| formula | space group | theory | remark | result |
|---|---|---|---|---|
| YCrSi | P4/nmm | HSE06 | not the ground state; doubtful | conventional cell volume (6 atoms) 106.6 Å³ |
| In3Al2GaN5As | Cm | r2SCAN | - | volume of the conventional unit cell 353.7 Å³; number of atoms in the cell 24 |
| La2TaNbO8 | P2 | MACE-MPA-0 (machine-learned potential) | - | unit cell volume 169.2 Å³; number of atoms in the cell 12; volume per atom 14.10 Å³ |
| cubic perovskite SrNbO3 | Pm-3m | SevenNet-l3i5 (machine-learned potential) | - | conventional cell volume 68.45 Å³; number of formula units Z 1 |
| Magnéli phase Ti9O17 | - | r²SCAN+D3(BJ)-ATM | - | unit-cell volume 541.8 Å³; number of atoms in the cell 52; volume per atom 10.42 Å³ |
| BaFeC | P4/nmm | r²SCAN+rVV10 | - | volume of the unit cell (Z = 2) 122.2 Å³; volume per atom 20.36 Å³ |
| Pb3Si2C | I-4m2 | MACE-MPA-0 (machine-learned potential) | - | unit cell volume 309.8 Å³; number of formula units Z 2; volume per atom 25.82 Å³ |
| YAgSe2 | C2/m | PET-OMAD-S (machine-learned potential) | - | cell volume V (Z = 4) 399.4 Å³; volume per atom 24.96 Å³ |
| Tl2CO | P3m1 | PBE | - | unit-cell volume 78.42 Å³; number of formula units Z 1; volume per atom 19.60 Å³ |
| oldhamite (calcium sulphide) | - | r2SCAN | - | unit cell volume (Z = 4) 184.6 Å³; volume per atom 23.07 Å³ |
| Ga2B2N3P | P3m1 | PBEsol | - | unit cell volume 81.04 Å³; number of formula units Z 1; volume per atom 10.13 Å³ |
| Na2TaVS4 | P-6 | MACE-MPA-0 (machine-learned potential) | - | unit cell volume 424.2 Å³; number of atoms in the cell 24 |
| MgZnO2 | P3m1 | AM05 | - | unit-cell volume 48.14 Å³; number of formula units Z 1 |
| Nd2Mo4O15 | P-1 | r2SCAN | - | unit cell volume (63 atoms) 998.5 Å³; volume per atom 15.85 Å³ |
| MgRu2Ge2 | I4/mmm | r2SCAN | - | cell volume 146.7 Å³; number of atoms in the cell 10 |
| Bi4As2Se3S | Cm | SOGGA11 | - | volume of the unit cell 495.8 Å³; number of atoms in the cell 20 |